{"compound": "Pn-3m SiC2N4(110) on I-42d CuAlSe2(110)", "method": "r2SCAN+rVV10 with HSE06 band edges", "barrier height for holes going from SiC2N4 to CuAlSe2 [eV]": -2.87, "barrier height for electrons going from CuAlSe2 to SiC2N4 [eV]": 0.382}
{"compound": "tetragonal barium molybdate (001)/cubic barium stannate (100) interface", "method": "r2SCAN+rVV10 with HSE06 band edges", "barrier height for holes going from BaMoO4 to BaSnO3 [eV]": -2.10, "barrier height for electrons going from BaSnO3 to BaMoO4 [eV]": 0.838}
{"compound": "tetragonal copper indium diselenide (101)/tetragonal copper aluminum diselenide (101) interface", "method": "r2SCAN+rVV10 with dielectric-dependent hybrid r2SCAN band edges", "remark": "not checked against measurements", "barrier height for holes going from CuInSe2 to CuAlSe2 [eV]": 0.34, "barrier height for electrons going from CuAlSe2 to CuInSe2 [eV]": -1.45}
{"compound": "P63/mmc MoS2(0001) on P-1 Ca2V2O7(001)", "method": "r2SCAN+rVV10 with HSE06 band edges", "barrier height for holes going from MoS2 to Ca2V2O7 [eV]": 1.89, "barrier height for electrons going from Ca2V2O7 to MoS2 [eV]": -1.18}